Formula, Space group, Case, Theory, Calculated bandgap energy [eV]
VMoTeSe3, P3m1, -, hybrid DFT (HSE06), 0.00
trigonal CsCuMn2Cl8, P-3, -, r²SCAN+U+rVV10, 0.29
Mg2Y2MnS6, C2/m, on the lattice of Mg2Sc2MnS6, hybrid DFT (HSE06), 1.97
C16H22O8, P-1, -, rVV10, 2.62